Calculated properties

Compound  Symmetry  Method  Result
c-In$_{2}$O$_{3}$  -  r²SCAN+D4  unit cell volume 1041 Å³; number of atoms in the cell 80; volume per atom 13.02 Å³
SrPdAu  Imma  r2SCAN meta-GGA  unit cell volume (Z = 4) 256.4 Å³; volume per atom 21.37 Å³
AgGa2ZrO6  P21/c  r2SCAN meta-GGA  unit cell volume 251.4 Å³; number of formula units Z 2
Li2EuNdSi3  Cmcm  PBE+U  unit cell volume 578.8 Å³; number of formula units Z 4; volume per atom 20.67 Å³